Computed values

| compound | space group | method | result |
|---|---|---|---|
| rhombohedral RbNa(BF4)2 | R-3m | r²SCAN | Vzz(Rb) -1.63 ×10²¹ V/m²; EFG asymmetry (Rb) 0.00; Rb quadrupolar coupling constant CQ (absolute value) 5.27 MHz; highest-frequency Rb NQR line 2.63 MHz; Vzz(Na) -0.70 ×10²¹ V/m²; EFG asymmetry (Na) 0.00 |
| orthorhombic Ba6Au2Ga | Fmmm | r²SCAN+rVV10 | Vzz(Ga) 0.88 ×10²¹ V/m²; EFG asymmetry (Ga) 0.26; Ga quadrupolar coupling constant CQ (absolute value) 3.63 MHz; highest-frequency Ga NQR line 1.84 MHz |
| Sc2CoAgSn2 | P3m1 | r²SCAN | Vzz(Co) 5.40 ×10²¹ V/m²; EFG asymmetry (Co) 0.15; Co quadrupolar coupling constant CQ (absolute value) 54.8 MHz; highest-frequency Co NQR line 11.7 MHz; Vzz(Ag) 1.62 ×10²¹ V/m²; EFG asymmetry (Ag) 0.19 |
| orthorhombic PtZnAl | Cmcm | r²SCAN | Vzz(Zn) 9.81 ×10²¹ V/m²; EFG asymmetry (Zn) 0.23; Zn quadrupolar coupling constant CQ (absolute value) 28.9 MHz; highest-frequency Zn NQR line 8.59 MHz; Vzz(Al) -0.52 ×10²¹ V/m²; EFG asymmetry (Al) 0.62 |
| monoclinic NaBiP4O12 | P21/c | r²SCAN | Vzz(Na) 0.70 ×10²¹ V/m²; EFG asymmetry (Na) 0.51; Na quadrupolar coupling constant CQ (absolute value) 1.77 MHz; highest-frequency Na NQR line 0.922 MHz; Vzz(Bi) -10.5 ×10²¹ V/m²; EFG asymmetry (Bi) 0.64 |
| PtC4O2N2H10Cl2 | P-1 | r²SCAN+rVV10 | Vzz(N) 8.36 ×10²¹ V/m²; EFG asymmetry (N) 0.43; N quadrupolar coupling constant CQ (absolute value) 4.13 MHz; highest-frequency N NQR line 3.55 MHz; Vzz(O) 21.7 ×10²¹ V/m²; EFG asymmetry (O) 0.73 |
| orthorhombic CsTl2TaO4 | Imm2 | r²SCAN | Vzz(Cs) 6.68 ×10²¹ V/m²; EFG asymmetry (Cs) 0.27; Cs quadrupolar coupling constant CQ (absolute value) 0.554 MHz; highest-frequency Cs NQR line 0.118 MHz; Vzz(Tl) -15.8 ×10²¹ V/m²; EFG asymmetry (Tl) 0.87 |
| orthorhombic Ca2Au2Bi | Cmmm | r²SCAN+rVV10 | Vzz(Ca) 0.40 ×10²¹ V/m²; EFG asymmetry (Ca) 0.16; Ca quadrupolar coupling constant CQ (absolute value) 0.397 MHz; highest-frequency Ca NQR line 0.085 MHz; Vzz(Bi) -59.3 ×10²¹ V/m²; EFG asymmetry (Bi) 0.37 |